When Rb2UBr4F2 (space group C2/m) is calculated with r2SCAN+U, the E_f is -2.46 eV/atom. We ran HSE06 on P2 Sb1 Sr4 (space group I-42d, tetragonal) and found that its theoretical bandgap energy is 0.00 eV. We ran r2SCAN on In4 Mg1 Pt1 (space group I4/mcm, tetragonal) and found that its shear modulus is 28.7 GPa, its elastic modulus (E) is 76.0 GPa, its Poisson's ratio is 0.32, its mass density is 8.50 g cm⁻³, its bulk modulus is 71.8 GPa and its A^U is 0.39. When NaSr2LaSe4 (space group P2/m) is calculated with r2SCAN+rVV10, the energy above hull (E_hull) is 25 meV per atom, the cohesive energy per atom is 4.68 eV/atom and the mass density is 4.65 g cm⁻³. We ran r2SCAN on As2 Cr1 Ti1 (space group P-3m1, trigonal) and found that its density of states at the Fermi level is 0.36 per eV per atom. We ran r2SCAN on PbTh(AsO4)2 (space group C2/m) and found that its V/N is 16.4 Å3/atom. We ran HSE06 + spin-orbit coupling on electrons in Ca3 P4 Sr2 (space group P2₁/c, monoclinic) and found that its S (300 K, doping 1e+18 cm⁻³) is -708 μV K⁻¹, its S (300 K, doping 1e+19 cm⁻³) is -509 μV K⁻¹, its S (300 K, doping 1e+20 cm⁻³) is -312 μV K⁻¹ and its S (300 K, doping 1e+21 cm⁻³) is -116 μV K⁻¹. When Fr1 Rb1 Se3 V1 (space group C2/m, monoclinic) is calculated with r2SCAN+rVV10, the effective mass of electrons is 4.70 mₑ.